compound & symmetry & case & functional & remark & surface formation energy [J/m2] \\
\hline
MgC2 & P42/mnm & (110) surface, 5.5 Å film & DFT-LDA & doubtful: it includes the strain energy of another functional's geometry & 0.92 \\